HSE06 gives FeNiSr2O6 [Fm-3m, cubic] a computed Eg (one spin channel) of 2.60 eV.
r2SCAN gives Nb2BaO6 [P4/m, tetragonal] a me* of 1.20 m0.
r²SCAN+U+rVV10 predicts that Tl2AgVBr6 [P-1] has a V–Br nearest-neighbor distance of 2.54 Å, an Ag–Br nearest-neighbor distance of 2.74 Å and a Tl–Br nearest-neighbor distance of 3.32 Å.
r2SCAN predicts that MoTa4C4 [I4/m, tetragonal] has an E_surf for the lowest-energy termination of the most easily formed face in the C-rich limit of 2.05 J m⁻² and a Φ (lowest-energy face, lowest-energy termination, C-rich limit) of 3.72 eV.
r²SCAN+U predicts that CoCu3K2F12 [P-1, triclinic] has an E_above_hull of 1 meV atom⁻¹ and a volumetric mass density of 3.73 g cm⁻³.
r2SCAN gives Ga2YLaO6 [Pmc2_1, orthorhombic] an electron density-of-states effective mass of 0.51 m0, a CB effective density of states at 300 K of 9.2e+18 per cm³, a splitting between the lowest and second-lowest conduction bands of 1.00 eV, a valence-band hole effective mass of 3.3 m0, a hole DOS mass mdh of 3.1 m0 and a VB effective density of states at 300 K of 1.4e+20 per cm³.
r2SCAN gives GaIn5Ag6 [Immm, orthorhombic] a DOS at the Fermi level of 0.29 per eV per atom.
r²SCAN+rVV10 gives amorphous Si-Ge-B-La-O (cation ratio Si:Ge:B:La = 65:15:11:9) (remark: a learned potential made the glass) an ε∞ of 2.39 and an ε_static of 5.45.
r²SCAN+rVV10 with HSE06 band edges gives a Te_Zn center in ZnCdTe2 [Cm, monoclinic] (site 2a at 0.75 0 0.42, in the growth that favours it most) a formation energy E_f of the defect with charge +2 for a Fermi level at the top of the valence band of 0.84 eV, a formation energy E_f of the defect with charge +1 for a Fermi level at the top of the valence band of 0.88 eV, a formation energy E_f of the defect with charge 0 for a Fermi level at the top of the valence band of 1.27 eV, a formation energy E_f of the defect with charge -1 for a Fermi level at the top of the valence band of 2.23 eV and a formation energy E_f of the defect with charge -2 for a Fermi level at the top of the valence band of 3.40 eV.
r2SCAN predicts that TaNiGa [F-43m] has a lowest Γ-point phonon frequency excluding acoustic modes (imaginary reported as negative) of 203.4 cm^-1.
r2SCAN gives Hf2FeCu [Fm-3m] a ΔHf of -0.12 eV per atom.
TASK predicts that AgZnInSe3 [Cc] has a computed Eg,dir^TASK − Eg,fund^TASK of 0.00 eV.
r2SCAN predicts that Pd8Ge2As [Immm, orthorhombic] has an ε′(633 nm) of -8.0 and an imaginary part of the dielectric constant at a wavelength of 633 nm of 20.
r2SCAN predicts that Pd9Ca2Ba [R-3m, rhombohedral] has an imaginary part of the interband dielectric function at 3 eV of 10 and an imaginary part of the interband dielectric function at 5 eV of 5.1.
r2SCAN predicts that IrNi2Co [P2/m, monoclinic] has an ε′(633 nm) of -13 and an imaginary part of the dielectric constant at a wavelength of 633 nm of 28.
r²SCAN+U gives Mn2NiO4 [Fdd2, orthorhombic] a total magnetic moment per atom of 0.00 μB/atom. Experiment gives Mn2NiO4 (phase not stated) a saturation moment per atom of 0.25 μB (4.2 K, cation distribution parameter y = 0.93).
r²SCAN+rVV10 predicts that ZrNaKSe3 [C2/c, monoclinic] has a me* of 1.20 m0.
r²SCAN+U shifted to the HSE06 gap predicts that MgFeGe2O6 [C2/c] has a refractive index extrapolated to infinite wavelength of 1.86, an optical dielectric constant of 3.46, an index of refraction n for 589 nm light of 1.90, a birefringence in the long-wavelength limit of 0.034, a Δn(589 nm) of 0.041 and a direct absorption edge (α = 1 μm⁻¹) of 3.55 eV.
r2SCAN gives the (0001) surface of WPt2 [P63/mmc] a surface energy σ of 1.46 J m⁻².
WC gives the (110) surface of MnRhTe [F-43m] (8.6 Å film) a density of states within about 0.2 eV of the Fermi energy of 0.480 states/eV per atom, a spin polarisation of the electronic states near the Fermi level of 84.75 % and a maximum atom-resolved spin moment of 4.062 μB.
r2SCAN predicts that NiHfAs [Pnma, orthorhombic] has a Ni–As nearest-neighbor distance of 2.36 Å and a Hf–As nearest-neighbor distance of 2.74 Å.
PBEsol predicts that Sn2MgBeAs4 [I-42m, tetragonal] has a ΔHf of -0.20 eV per atom.
r2SCAN gives Ba2AlF7 [C2/c] a highest lattice vibrational frequency of 756 cm^-1 and a zone-center wavenumber νLO of the highest longitudinal mode of 756 cm^-1.
PET-OMAD-S (machine-learned potential) predicts that PbCuLa [P6_3mc, hexagonal] has a ΔHf of -0.47 eV per atom.